tetragonal Ca3GaZn2 [P4/mmm] by r²SCAN → lightness (L*) 79, a* 1, yellowness (b*) -3, CIELAB chroma C* 3
tetragonal Au2GaTi3 [P4/mmm] by r²SCAN → lightness (L*) 76, a* -1, yellowness (b*) 0.00, CIELAB chroma C* 1
tetragonal CuHMgPd2 [P4/mmm] by r²SCAN → lightness (L*) 83, a* -3, yellowness (b*) 2, CIELAB chroma C* 4
tetragonal Ir4La2SbSn3 [P-4m2] by r²SCAN → lightness (L*) 74, a* 0.00, yellowness (b*) 4, CIELAB chroma C* 4
Ti2CBi [R-3m] by r²SCAN → lightness (L*) 79, a* 1, yellowness (b*) 7, CIELAB chroma C* 7
orthorhombic Al2Ni3Pt3 [Pmmm] by r²SCAN → lightness (L*) 84, a* -2, yellowness (b*) 3, CIELAB chroma C* 3
tetragonal Ir4SbSn3Sr2 [P-4m2] by r²SCAN → lightness (L*) 78, a* 2, yellowness (b*) 10, CIELAB chroma C* 11
orthorhombic Mg2Pt3Zn [Cmmm] by r²SCAN → lightness (L*) 81, a* 1, yellowness (b*) 4, CIELAB chroma C* 4
tetragonal CrIrRu2 [P4/mmm] by r²SCAN → lightness (L*) 85, a* -1, yellowness (b*) 0.00, CIELAB chroma C* 1
hexagonal CuZn5 [P-62m] by r²SCAN → lightness (L*) 86, a* 0.00, yellowness (b*) -5, CIELAB chroma C* 5
cubic ordered Sr0.5Ca0.5Zn [Fm-3m] by r²SCAN → lightness (L*) 82, a* -2, yellowness (b*) 0.00, CIELAB chroma C* 2
trigonal CaCu8Sc3 [P3m1] by r²SCAN → lightness (L*) 79, a* 3, yellowness (b*) 4, CIELAB chroma C* 5
orthorhombic Ga2In2IrSr [Pmma] by r²SCAN → lightness (L*) 81, a* -2, yellowness (b*) 0.00, CIELAB chroma C* 2
hexagonal C2GeHf4Zn [P-6m2] by r²SCAN → lightness (L*) 76, a* 0.00, yellowness (b*) 5, CIELAB chroma C* 5
Cu3Au-type MnNi3 by r²SCAN → lightness (L*) 83, a* -6, yellowness (b*) 2, CIELAB chroma C* 7
orthorhombic Au2Ca3Sn3 [Cmcm] by r²SCAN → lightness (L*) 77, a* -1, yellowness (b*) -2, CIELAB chroma C* 3